Computed values

Formula  Symmetry  Functional  Remark  Result
Au-substituted Pt$_{3}$Al (12 of 24 Pt sites)  -  DFT (r2SCAN)  it fails the test of stability  volume change on formation from the elements -3.49 %; formation energy -0.5169 eV/atom; energy relative to the lowest-energy decomposition products 0.1021 eV/atom
ZnRh$_{2}$Fe  #123  DFT (r2SCAN)  -  energy above the ground-state hull 43 meV atom⁻¹; cohesive energy 4.61 eV per atom; Fermi-level density of states 0.35 per eV per atom; bare linear specific-heat coefficient γ$_{b}$ 3.32 mJ/(mol K²); mass per unit volume 10.25 g/cm3